Formula, Space group, Functional, Result
CsRbMo₃Tc₃Sb₃Se₃, "P2₁/m, #11", r2SCAN+rVV10, unit cell volume (28 atoms) 733.0 Å³
MoGeSi, "P4/mmm, #123", vdW-DF2, unit cell volume 94.12 Å³; number of atoms in the cell 6; volume per atom 15.69 Å³
CeNi₂Si₂, "I4/mmm, #139", DFT (PBEsol), unit cell volume (10 atoms) 150.1 Å³
CeVO4, C2/m, r2SCAN meta-GGA, unit cell volume 323.5 Å³; number of atoms in the cell 24
Eu₂Cu(SO₄)₂(OH)₄, "P2₁/c, #14", r2SCAN+U, unit cell volume (42 atoms) 464.1 Å³
pyrite-type PdS₂, "Pa3̄, #205", SevenNet-0 (machine-learned potential), unit cell volume 207.1 Å³; number of formula units Z 4
MgNi₂H₃, "Cmce, #64", r2SCAN meta-GGA, unit cell volume (24 atoms) 181.4 Å³; volume per atom 7.560 Å³
ScHfAl, "P4/nmm, #129", r2SCAN+rVV10, unit cell volume 131.0 Å³; number of atoms in the cell 6; volume per atom 21.84 Å³